DFT results

According to r2SCAN+rVV10, C$_2$H$_8$AsNO$_3$ [P2$_1$] has a DOS effective mass m$_d$* of the conduction band of 2.4 m0, a N$_c$ at 300 K of 9.5e+19 cm⁻³, an energy separation to the next conduction band of 0.00 eV, a m$_h$ of 3.9 m0, a m*$_{DOS}$,h of 5.1 m0 and an effective density of states for holes at T = 300 K of 2.9e+20 cm⁻³.

At the r²SCAN level, Cs$_3$SrCd$_2$F$_9$ [P$\bar{3}$m1] shows a DOS effective mass m$_d$* of the conduction band of 0.51 m0, a N$_c$ at 300 K of 9.2e+18 cm⁻³, an energy separation to the next conduction band of 2.41 eV, a m$_h$ of 2.0 m0, a m*$_{DOS}$,h of 10 m0 and an effective density of states for holes at T = 300 K of 8e+20 cm⁻³.

According to r2SCAN+U, Fe(NH$_3$)$_2$PO$_4$ [Pnma] has a DOS effective mass m$_d$* of the conduction band of 26 m0, a N$_c$ at 300 K of 3.3e+21 cm⁻³, an energy separation to the next conduction band of the same spin of 0.00 eV, a m$_h$ of 23 m0, a m*$_{DOS}$,h of 16 m0 and an effective density of states for holes at T = 300 K of 1.5e+21 cm⁻³.

At the r2SCAN+rVV10 level, ordered Ba$_{0.75}$Sr$_{0.25}$S [Cmmm] shows a DOS effective mass m$_d$* of the conduction band of 0.80 m0, a N$_c$ at 300 K of 1.8e+19 cm⁻³, an energy separation to the next conduction band of 0.03 eV, a m$_h$ of 0.89 m0, a m*$_{DOS}$,h of 2.7 m0 and an effective density of states for holes at T = 300 K of 1.1e+20 cm⁻³.

At the r²SCAN level, Ag$_4$ScF$_7$ [C2/m] shows a DOS effective mass m$_d$* of the conduction band of 0.59 m0, a N$_c$ at 300 K of 1.1e+19 cm⁻³, an energy separation to the next conduction band of 1.93 eV, a m$_h$ of 6.8 m0, a m*$_{DOS}$,h of 11 m0 and an effective density of states for holes at T = 300 K of 9e+20 cm⁻³.

According to r2SCAN+rVV10, Tl$_2$USnSe$_4$ [P2/m] has a DOS effective mass m$_d$* of the conduction band of 1.7 m0, a N$_c$ at 300 K of 5.8e+19 cm⁻³, an energy separation to the next conduction band of the same spin of 0.14 eV, a separation between E$_c$↑ and E$_c$↓ of 0.52 eV, a m$_h$ of 0.50 m0 and a m*$_{DOS}$,h of 0.41 m0.

According to r²SCAN, Pb$_4$MnSb$_6$S$_{14}$ [P2$_1$/c] has a DOS effective mass m$_d$* of the conduction band of 0.82 m0, a N$_c$ at 300 K of 1.9e+19 cm⁻³, an energy separation to the next conduction band of the same spin of 0.00 eV, a m$_h$ of 3.6 m0, a m*$_{DOS}$,h of 3.2 m0 and an effective density of states for holes at T = 300 K of 1.5e+20 cm⁻³.

At the r2SCAN+rVV10 level, Sr$_2$ZnZrSe$_5$ [Cmc2$_1$] shows a DOS effective mass m$_d$* of the conduction band of 1.1 m0, a N$_c$ at 300 K of 2.7e+19 cm⁻³, an energy separation to the next conduction band of 0.18 eV, a m$_h$ of 0.84 m0, a m*$_{DOS}$,h of 0.95 m0 and an effective density of states for holes at T = 300 K of 2.3e+19 cm⁻³.

At the r2SCAN+rVV10 level, C$_4$H$_9$FNO$_3$P [P2$_1$2$_1$2$_1$] shows a DOS effective mass m$_d$* of the conduction band of 1.0 m0, a N$_c$ at 300 K of 2.6e+19 cm⁻³, an energy separation to the next conduction band of 0.47 eV, a m$_h$ of 19 m0, a m*$_{DOS}$,h of 14 m0 and an effective density of states for holes at T = 300 K of 1.3e+21 cm⁻³.

At the r²SCAN level, K$_2$CrH$_5$ [P4/mmm] shows a DOS effective mass m$_d$* of the conduction band of 2.5 m0, a N$_c$ at 300 K of 1e+20 cm⁻³, an energy separation to the next conduction band of the same spin of 0.88 eV, a m$_h$ of 39 m0, a m*$_{DOS}$,h of 17 m0 and an effective density of states for holes at T = 300 K of 1.7e+21 cm⁻³.

According to r²SCAN, Pt$_5$In$_2$S$_6$ [P2$_1$/c] has a DOS effective mass m$_d$* of the conduction band of 2.0 m0, a N$_c$ at 300 K of 7.3e+19 cm⁻³, an energy separation to the next conduction band of 0.00 eV, a m$_h$ of 0.23 m0, a m*$_{DOS}$,h of 0.25 m0 and an effective density of states for holes at T = 300 K of 3.2e+18 cm⁻³.

According to r2SCAN+rVV10, C$_8$H$_{14}$Br$_2$N$_2$O$_2$ [P2$_1$/c] has a DOS effective mass m$_d$* of the conduction band of 6.4 m0, a N$_c$ at 300 K of 4.1e+20 cm⁻³, an energy separation to the next conduction band of 0.00 eV, a m$_h$ of 9.5 m0, a m*$_{DOS}$,h of 7.6 m0 and an effective density of states for holes at T = 300 K of 5.2e+20 cm⁻³.

According to r2SCAN+rVV10, FrAuBr$_3$ [I4/mmm] has a DOS effective mass m$_d$* of the conduction band of 1.5 m0, a N$_c$ at 300 K of 4.8e+19 cm⁻³, an energy separation to the next conduction band of 2.50 eV, a m$_h$ of 0.20 m0, a m*$_{DOS}$,h of 0.80 m0 and an effective density of states for holes at T = 300 K of 1.8e+19 cm⁻³.

At the r²SCAN level, Rb$_3$NaIr$_2$O$_8$ [C2/m] shows a DOS effective mass m$_d$* of the conduction band of 13 m0, a N$_c$ at 300 K of 1.1e+21 cm⁻³, an energy separation to the next conduction band of the same spin of 0.30 eV, a m$_h$ of 11 m0, a m*$_{DOS}$,h of 14 m0 and an effective density of states for holes at T = 300 K of 1.3e+21 cm⁻³.

At the r²SCAN level, BaNd2CuO5 [P4/mbm] shows a DOS effective mass m$_d$* of the conduction band of 11 m0, a N$_c$ at 300 K of 8.7e+20 cm⁻³, an energy separation to the next conduction band of the same spin of 0.00 eV, a separation between E$_c$↑ and E$_c$↓ of 0.84 eV, a m$_h$ of 5.8 m0 and a m*$_{DOS}$,h of 7.7 m0.

At the r²SCAN level, RbBrO$_4$ [Pnma] shows a DOS effective mass m$_d$* of the conduction band of 0.81 m0, a N$_c$ at 300 K of 1.8e+19 cm⁻³, an energy separation to the next conduction band of 0.46 eV, a m$_h$ of 16 m0, a m*$_{DOS}$,h of 20 m0 and an effective density of states for holes at T = 300 K of 2.2e+21 cm⁻³.

According to r2SCAN+rVV10, KUTaS6 [P312] has a DOS effective mass m$_d$* of the conduction band of 23 m0, a N$_c$ at 300 K of 2.8e+21 cm⁻³, an energy separation to the next conduction band of 0.00 eV, a m$_h$ of 1.0 m0, a m*$_{DOS}$,h of 1.5 m0 and an effective density of states for holes at T = 300 K of 4.7e+19 cm⁻³.

According to r2SCAN+U+rVV10, Cu$_2$FeCl$_6$ [P$\bar{1}$] has a DOS effective mass m$_d$* of the conduction band of 8.0 m0, a N$_c$ at 300 K of 5.7e+20 cm⁻³, an energy separation to the next conduction band of the same spin of 0.67 eV, a m$_h$ of 4.8 m0, a m*$_{DOS}$,h of 7.9 m0 and an effective density of states for holes at T = 300 K of 5.6e+20 cm⁻³.

At the r2SCAN+rVV10 level, LiNpSn$_2$Br$_8$ [P2/m] shows a DOS effective mass m$_d$* of the conduction band of 11 m0, a N$_c$ at 300 K of 9.1e+20 cm⁻³, an energy separation to the next conduction band of the same spin of 0.00 eV, a separation between E$_c$↑ and E$_c$↓ of 0.48 eV, a m$_h$ of 7.3 m0 and a m*$_{DOS}$,h of 3.5 m0.

According to r2SCAN+U, Sr$_3$CaV$_4$O$_{12}$ [P2/m] has a DOS effective mass m$_d$* of the conduction band of 1.8 m0, a N$_c$ at 300 K of 6.2e+19 cm⁻³, an energy separation to the next conduction band of the same spin of 0.66 eV, a m$_h$ of 4.9 m0, a m*$_{DOS}$,h of 10 m0 and an effective density of states for holes at T = 300 K of 8.4e+20 cm⁻³.

According to r2SCAN+rVV10, C$_{11}$H$_9$N$_3$O [P$\bar{1}$] has a DOS effective mass m$_d$* of the conduction band of 13 m0, a N$_c$ at 300 K of 1.2e+21 cm⁻³, an energy separation to the next conduction band of 0.06 eV, a m$_h$ of 9.7 m0, a m*$_{DOS}$,h of 8.0 m0 and an effective density of states for holes at T = 300 K of 5.7e+20 cm⁻³.

According to r2SCAN+rVV10, C$_{22}$H$_{26}$CdCl$_2$N$_6$O$_{12}$ [P$\bar{1}$] has a DOS effective mass m$_d$* of the conduction band of 9.8 m0, a N$_c$ at 300 K of 7.7e+20 cm⁻³, an energy separation to the next conduction band of 0.17 eV, a m$_h$ of 18 m0, a m*$_{DOS}$,h of 13 m0 and an effective density of states for holes at T = 300 K of 1.2e+21 cm⁻³.

According to r2SCAN+rVV10, Na$_2$AgMgBr$_5$ [Cmc2$_1$] has a DOS effective mass m$_d$* of the conduction band of 0.32 m0, a N$_c$ at 300 K of 4.6e+18 cm⁻³, an energy separation to the next conduction band of 1.03 eV, a m$_h$ of 3.3 m0, a m*$_{DOS}$,h of 4.6 m0 and an effective density of states for holes at T = 300 K of 2.5e+20 cm⁻³.

At the r²SCAN level, Li$_4$OsO$_5$ [I4/m] shows a DOS effective mass m$_d$* of the conduction band of 5.9 m0, a N$_c$ at 300 K of 3.6e+20 cm⁻³, an energy separation to the next conduction band of the same spin of 0.35 eV, a m$_h$ of 5.6 m0, a m*$_{DOS}$,h of 12 m0 and an effective density of states for holes at T = 300 K of 9.8e+20 cm⁻³.

At the r2SCAN+rVV10 level, NpO2Br2 [I4/mmm] shows a DOS effective mass m$_d$* of the conduction band of 7.5 m0, a N$_c$ at 300 K of 5.1e+20 cm⁻³, an energy separation to the next conduction band of the same spin of 0.00 eV, a m$_h$ of 1.6 m0, a m*$_{DOS}$,h of 3.1 m0 and an effective density of states for holes at T = 300 K of 1.4e+20 cm⁻³.

According to r²SCAN, LiBiTi$_2$O$_6$ [R3] has a DOS effective mass m$_d$* of the conduction band of 7.9 m0, a N$_c$ at 300 K of 5.6e+20 cm⁻³, an energy separation to the next conduction band of 0.00 eV, a m$_h$ of 2.6 m0, a m*$_{DOS}$,h of 7.2 m0 and an effective density of states for holes at T = 300 K of 4.9e+20 cm⁻³.

At the r²SCAN level, Ca3Ga3TaSi2O14 [P321] shows a DOS effective mass m$_d$* of the conduction band of 0.91 m0, a N$_c$ at 300 K of 2.2e+19 cm⁻³, an energy separation to the next conduction band of 0.68 eV, a m$_h$ of 8.2 m0, a m*$_{DOS}$,h of 15 m0 and an effective density of states for holes at T = 300 K of 1.5e+21 cm⁻³.